We ran r2SCAN + spin-orbit coupling on trigonal AcPdBr (space group P-3m1, No. 164) and found that its band gap Eg including spin-orbit coupling (r2SCAN) is 0.71 eV.
We ran r2SCAN + spin-orbit coupling on Sr(BH4)2 (space group Pbcn) and found that its band gap Eg including spin-orbit coupling (r2SCAN) is 6.31 eV.
We ran r2SCAN + spin-orbit coupling on monoclinic TlBrF (space group Pm, No. 6) and found that its band gap Eg including spin-orbit coupling (r2SCAN) is 1.88 eV.
When monoclinic Cs2H2Te (space group C2/c, No. 15) is calculated with r2SCAN + spin-orbit coupling, the band gap Eg including spin-orbit coupling (r2SCAN) is 2.97 eV.
When monoclinic CaPTe3 (space group P2_1/c, No. 14) is calculated with r2SCAN + spin-orbit coupling, the band gap Eg including spin-orbit coupling (r2SCAN) is 1.36 eV.
We ran r2SCAN + spin-orbit coupling on triclinic C7H6Cl2O3S (space group P-1, No. 2) and found that its band gap Eg including spin-orbit coupling (r2SCAN) is 2.54 eV.
When monoclinic Zn2As2O7 (space group C2/m, No. 12) is calculated with r2SCAN + spin-orbit coupling, the band gap Eg including spin-orbit coupling (r2SCAN) is 2.81 eV.
When rhombohedral CsCuH2 (space group R-3m, No. 166) is calculated with r2SCAN + spin-orbit coupling, the band gap Eg including spin-orbit coupling (r2SCAN) is 0.44 eV.
We ran r2SCAN + spin-orbit coupling on monoclinic C8H13I2NO (space group P2_1, No. 4) and found that its band gap Eg including spin-orbit coupling (r2SCAN) is 2.46 eV.
When monoclinic TlBr2F (space group C2/m, No. 12) is calculated with r2SCAN + spin-orbit coupling, the band gap Eg including spin-orbit coupling (r2SCAN) is 1.88 eV.
When triclinic C12H10Br3N2Sb (space group P-1, No. 2) is calculated with r2SCAN + spin-orbit coupling, the band gap Eg including spin-orbit coupling (r2SCAN) is 1.78 eV.
When YAg2SbSe4 (space group P2/m) is calculated with r2SCAN + spin-orbit coupling, the band gap Eg including spin-orbit coupling (r2SCAN) is 0.14 eV.